Computed values

Within r²SCAN+rVV10 shifted to the HSE06 gap, Cr1 In1 Se3 (space group #62) is found to have a refractive index at 589 nm (along a) of 3.39, a refractive index at 589 nm (along b) of 3.65 and a refractive index at 589 nm (along c) of 3.32.
C₁₂H₁₈N₆O (space group #15) was studied in r²SCAN+rVV10 shifted to the HSE06 gap, where its refractive index at 589 nm (nearly perpendicular to the ab plane) equals 1.53, its refractive index at 589 nm (along b) equals 1.83 and its refractive index at 589 nm (at 10° from a) equals 2.06.
Within r²SCAN+rVV10 shifted to the HSE06 gap, C₁₆H₁₁NO (space group #2) is found to have a refractive index at 589 nm (at 48° from b) of 1.55, a refractive index at 589 nm (at 44° from a) of 1.69 and a refractive index at 589 nm (at 36° from c) of 3.29.
Na2PmYS4 (space group P2/m) was studied in r²SCAN shifted to the HSE06 gap, where its refractive index at 589 nm (perpendicular to the ab plane) equals 2.24, its refractive index at 589 nm (along b) equals 2.38 and its refractive index at 589 nm (along a) equals 2.38.
Cl5 Fe1 Pb1 (space group #15) was studied in r²SCAN+U+rVV10 shifted to the HSE06 gap, where its refractive index at 589 nm (along b) equals 2.00, its refractive index at 589 nm (at 6° from c) equals 2.11 and its refractive index at 589 nm (nearly perpendicular to the bc plane) equals 2.15.
Cr1 K2 Np2 S6 (space group #12) was studied in r²SCAN+rVV10 shifted to the HSE06 gap, where its refractive index at 589 nm (along a) equals 1.65, its refractive index at 589 nm (perpendicular to the ab plane) equals 2.23 and its refractive index at 589 nm (along b) equals 2.56.
Within r²SCAN shifted to the HSE06 gap + SOC, Cl8 Mg1 Pb3 (space group #166) is found to have a refractive index at 589 nm (across c) of 2.12 and a refractive index at 589 nm (along c) of 1.98.
Within r²SCAN shifted to the HSE06 gap, K2PmTbO4 (space group P2/m) is found to have a refractive index at 589 nm (perpendicular to the ab plane) of 1.79, a refractive index at 589 nm (along b) of 1.88 and a refractive index at 589 nm (along a) of 1.88.